{"compound": "Pt4Cu3In", "space_group": "Im-3m", "method": "DFT (r2SCAN)", "volume of the conventional unit cell (Z = 2) [Å³]": 231.2, "volume per atom [Å³]": 14.45}
{"compound": "gamma-Ge3N4", "space_group": "Fd-3m", "method": "r2SCAN+D3", "cell volume (Z = 8) [Å³]": 549.4}
{"compound": "SnSi2GeO8", "space_group": "P1", "method": "rigid-ion Morse (force field)", "cell volume [Å³]": 198.7, "number of formula units Z": 1}
{"compound": "HfSn3S4Se4", "space_group": "P3m1", "method": "rVV10", "conventional cell volume (Z = 1) [Å³]": 304.1, "volume per atom [Å³]": 25.34}
{"compound": "PdTeO3", "space_group": "P21/m", "method": "r2SCAN+rVV10", "conventional cell volume (Z = 2) [Å³]": 151.3}
{"compound": "InAlPSb", "space_group": "R3m", "method": "DFT-PBEsol", "unit cell volume (hexagonal axes) [Å³]": 324.1, "number of atoms in the cell": 12}
{"compound": "Mo4ZrSTe9", "space_group": "Cm", "method": "r2SCAN+rVV10", "unit cell volume [Å³]": 779.7, "number of atoms in the cell": 30}
{"compound": "Ga2MoO6", "space_group": "Cmc21", "method": "DFT (r2SCAN)", "conventional cell volume (Z = 4) [Å³]": 508.7}
{"compound": "1T-titanium(IV) selenide", "method": "vdW-DF-cx", "unit cell volume (Z = 1) [Å³]": 64.85}
{"compound": "NaHTe", "space_group": "P4/nmm", "method": "HSE06+D3", "unit cell volume [Å³]": 159.6, "number of atoms in the cell": 6}
{"compound": "Bi2TeS2", "space_group": "Pnma", "method": "r2SCAN+rVV10", "conventional cell volume (20 atoms) [Å³]": 563.6}
{"compound": "Sr2Cu3Au", "space_group": "Fmmm", "method": "DFT (r2SCAN)", "unit cell volume [Å³]": 1100, "number of atoms in the cell": 48, "volume per atom [Å³]": 22.91}
{"compound": "IrPtGeSi", "space_group": "Pm", "method": "MACE-MPA-0 (machine-learned potential)", "cell volume V (8 atoms) [Å³]": 124.4, "volume per atom [Å³]": 15.55}
{"compound": "CaGeTe2", "space_group": "Pm", "method": "DFT-PBEsol", "cell volume V [Å³]": 117.4, "number of formula units Z": 1, "volume per atom [Å³]": 29.34}
{"compound": "Sb2Te3", "space_group": "R-3m", "method": "PBE+D3(BJ)", "unit cell volume (hexagonal axes) [Å³]": 471.7, "number of formula units Z": 3}
{"compound": "Al3InSe4", "space_group": "Pm-3m", "method": "DFT-PBEsol", "unit-cell volume [Å³]": 168.6, "number of formula units Z": 1}
{"compound": "lautite (CuAsS)", "space_group": "Pnma", "method": "DFT-PBE", "volume of the unit cell (12 atoms) [Å³]": 239.5, "volume per atom [Å³]": 19.96}
{"compound": "Sc2NiIn8", "space_group": "P4/mmm", "method": "DFT (r2SCAN)", "unit cell volume (Z = 1) [Å³]": 238.5}
{"compound": "NaRa3PdO6", "space_group": "R-3c", "method": "DFT (r2SCAN)", "conventional cell volume (hexagonal axes, Z = 6) [Å³]": 1122, "volume per atom [Å³]": 17.00}
{"compound": "Nb3Ag", "space_group": "C2/m", "method": "DFT (r2SCAN)", "unit cell volume (48 atoms) [Å³]": 856.8}
{"compound": "CdMgO2", "space_group": "Cmc21", "method": "CHGNet 0.3.0 (machine-learned potential)", "unit cell volume [Å³]": 216.4, "number of formula units Z": 4}
{"compound": "InAl2As2P", "space_group": "P3m1", "method": "DFT (LDA)", "unit cell volume (Z = 1) [Å³]": 138.5, "volume per atom [Å³]": 23.09}
{"compound": "VCuCd2", "space_group": "P4/mmm", "method": "MACE-MPA-0 (machine-learned potential)", "volume of the conventional unit cell [Å³]": 69.32, "number of formula units Z": 1}
{"compound": "Sc2BiSb", "space_group": "R-3m", "method": "r2SCAN+rVV10", "unit cell volume (hexagonal axes, Z = 3) [Å³]": 311.3, "volume per atom [Å³]": 25.94}
{"compound": "KMnO2", "space_group": "Pmma", "method": "r2SCAN+U+rVV10", "volume of the conventional unit cell [Å³]": 206.2, "number of atoms in the cell": 16, "volume per atom [Å³]": 12.89}
{"compound": "La2Se3 (dilanthanum triselenide)", "space_group": "R-3c", "method": "hybrid DFT (HSE06)", "volume of the conventional unit cell (hexagonal axes, 30 atoms) [Å³]": 1003, "volume per atom [Å³]": 33.43}
{"compound": "HfV2B6", "space_group": "P6/mmm", "method": "MS2", "unit cell volume [Å³]": 76.68, "number of atoms in the cell": 9}
{"compound": "ScCuIn", "space_group": "P63/mmc", "method": "hybrid DFT (HSE06)", "volume of the conventional unit cell (Z = 2) [Å³]": 114.3}
{"compound": "MnFeNi4Ga2", "space_group": "P4/mmm", "method": "DFT (LDA)", "unit cell volume [Å³]": 88.15, "number of formula units Z": 1}
{"compound": "Co2Pt2PdMn2Ni", "space_group": "C2/m", "method": "DFT-PBEsol", "unit cell volume (16 atoms) [Å³]": 203.6}
{"compound": "ZrNbN2", "space_group": "P-3m1", "method": "DFT-PBEsol", "unit cell volume (4 atoms) [Å³]": 45.60, "volume per atom [Å³]": 11.40}
{"compound": "Ni2In3", "space_group": "P-3m1", "method": "DFT-PBE", "unit cell volume [Å³]": 91.42, "number of atoms in the cell": 5}